First-principles data

Crystal	Space group	Method	Remark	Result
KGeF3	P21/m	DFT (PBEsol)	-	unit-cell volume 181.7 Å³; number of formula units Z 2
Ag₇PdF₄	P3̄m1	DFT (r2SCAN)	-	unit-cell volume 175.4 Å³; number of atoms in the cell 12
InAl₂GaAsSb₃	Pm	r²SCAN+D4	-	unit-cell volume 228.8 Å³; number of formula units Z 1
WVSe₃Te	P3m1	rVV10	-	unit-cell volume (Z = 2) 269.1 Å³
C₆H₆BNO₄	P2₁/c	r²SCAN+rVV10	-	unit-cell volume 691.9 Å³; number of formula units Z 4; volume per atom 9.610 Å³
Pt₄Zn	I4/m	DFT (PBEsol)	-	unit-cell volume (Z = 2) 147.2 Å³; volume per atom 14.72 Å³
In₃Al₂P₄Sb	R3m	GFN1-xTB (tight binding)	-	unit-cell volume (hexagonal axes, 30 atoms) 735.8 Å³
B1 titanium monocarbide	-	MEAM (force field)	-	unit-cell volume (Z = 4) 86.35 Å³; volume per atom 10.79 Å³
Sr₂MgIrO₆	Fm3̄m	PET-OMat-S (machine-learned potential)	not the ground state	unit-cell volume (Z = 4) 506.5 Å³; volume per atom 12.66 Å³
Pb₈SSe₄Te₃	Pm	rev-vdW-DF2	-	unit-cell volume 498.6 Å³; number of formula units Z 1
TlAsH4	C2	PET-OMat-S (machine-learned potential)	-	unit-cell volume 202.3 Å³; number of formula units Z 2
V₅CN₄	R3m	DFT (r2SCAN)	-	unit-cell volume (hexagonal axes) 258.9 Å³; number of atoms in the cell 30
wurtzite gallium(III) phosphide	P6₃mc	GFN1-xTB (tight binding)	-	unit-cell volume (Z = 2) 90.13 Å³
GeGa₂Te₄	R3̄m	DFT (LDA)	-	unit-cell volume (hexagonal axes, 21 atoms) 547.8 Å³
Pd5Ga3	Pbam	PET-OMat-S (machine-learned potential)	-	unit-cell volume (Z = 2) 241.0 Å³; volume per atom 15.06 Å³
La₂AsO₂	I4/mmm	DFT (r2SCAN)	-	unit-cell volume (Z = 2) 215.0 Å³